DFT results

formula	space group	method	remark	result
Sn2Sc3Si3	P-62m, No. 189	PBEsol	-	volume of the conventional unit cell (Z = 1) 155.8 Å³
Co3Nb	P63mc, No. 186	LAK	-	volume of the conventional unit cell 324.7 Å³; number of formula units Z 6
SnIn3Ca4	P4/mmm, No. 123	r²SCAN	-	volume of the conventional unit cell (8 atoms) 226.4 Å³; volume per atom 28.30 Å³
NbLaSi	P4/nmm, No. 129	vdW-DF-cx	-	volume of the conventional unit cell (6 atoms) 133.6 Å³
Hg2RbF6	P4/m, No. 83	r2SCANh	-	volume of the conventional unit cell 176.8 Å³; number of formula units Z 1; volume per atom 19.64 Å³
Cu2CoSn	Fm-3m	PBEsol	-	volume of the conventional unit cell 212.3 Å³; number of formula units Z 4
Ga5AlIn2P6Sb2	Pm, No. 6	r²SCAN	-	volume of the conventional unit cell (16 atoms) 380.0 Å³; volume per atom 23.75 Å³
AlGe2Sb	I-42d	HSE06	-	volume of the conventional unit cell 423.3 Å³; number of formula units Z 4
TaAg2Ga3	P4mm	SOGGA11	-	volume of the conventional unit cell 108.7 Å³; number of formula units Z 1; volume per atom 18.12 Å³
VTi	Pm-3m, No. 221	MS2	doubtful	volume of the conventional unit cell 30.14 Å³; number of atoms in the cell 2; volume per atom 15.07 Å³
Ga3Sr3SbSi2O14	P321, No. 150	HSE06	-	volume of the conventional unit cell (Z = 1) 303.8 Å³
KNaCl2	R-3m, No. 166	HSE06	-	volume of the conventional unit cell (hexagonal axes) 323.5 Å³; number of formula units Z 3
HfTa3Si2Ge2	Pm	rev-vdW-DF2	-	volume of the conventional unit cell 132.3 Å³; number of atoms in the cell 8
SnRuCoMn	Pmmm, No. 47	HSEsol	-	volume of the conventional unit cell (4 atoms) 58.03 Å³
Zn2Li2Rb2Te3S	C2, No. 5	PBEsol	doubtful: it relaxed to a cell whose proportions differ from the given one's by over 8%	volume of the conventional unit cell 539.9 Å³; number of formula units Z 2
TlAg2AlS4	I-4	r2SCAN+rVV10	-	volume of the conventional unit cell 368.6 Å³; number of atoms in the cell 16
IFCl2	P-1, No. 2	HSE06+D3(BJ)	-	volume of the conventional unit cell (8 atoms) 211.6 Å³
Ga4Mg4AgK2NOF24	Pm, No. 6	r²SCAN	-	volume of the conventional unit cell 532.4 Å³; number of formula units Z 1
TiSiO4	C2, No. 5	PBE	-	volume of the conventional unit cell 454.5 Å³; number of atoms in the cell 24; volume per atom 18.94 Å³
In4AlAs2Bi3	Imm2, No. 44	LDA	-	volume of the conventional unit cell 631.4 Å³; number of atoms in the cell 20; volume per atom 31.57 Å³
AuRuSr2Si2	P-4m2, No. 115	PBEsol	-	volume of the conventional unit cell 138.9 Å³; number of atoms in the cell 6; volume per atom 23.15 Å³
RbICl2	R-3m, No. 166	r2SCAN+rVV10	-	volume of the conventional unit cell (hexagonal axes, 12 atoms) 384.6 Å³
AlIn3Cs4Si2P8	P222, No. 16	r2SCAN+rVV10	-	volume of the conventional unit cell 518.9 Å³; number of atoms in the cell 18
Fe2O3	R-3c, No. 167	r2SCAN+rVV10	doubtful	volume of the conventional unit cell (hexagonal axes) 307.8 Å³; number of formula units Z 6
Tl3MnSc3S8	R-3m	r²SCAN	-	volume of the conventional unit cell (hexagonal axes, 45 atoms) 1075 Å³; volume per atom 23.89 Å³
SnSi2O6	C222, No. 21	LDA	-	volume of the conventional unit cell 284.8 Å³; number of atoms in the cell 18
Hf7Ca2O16	R-3, No. 148	r2SCAN+rVV10	-	volume of the conventional unit cell (hexagonal axes, 75 atoms) 906.8 Å³
Na3Sr3Sb2Bi	P-62m	optB88-vdW	-	volume of the conventional unit cell (9 atoms) 289.4 Å³
NiGeSb	Pbca, No. 61	r2SCAN+rVV10	-	volume of the conventional unit cell (Z = 8) 423.4 Å³
Sn4Pd7NiHf4	P-43m, No. 215	HSE06	-	volume of the conventional unit cell (16 atoms) 277.6 Å³
Ge5Si3	Pmm2, No. 25	GFN1-xTB (tight binding)	-	volume of the conventional unit cell 187.5 Å³; number of formula units Z 1
B2 AuZn	Pm-3m	PBE	-	volume of the conventional unit cell 32.45 Å³; number of atoms in the cell 2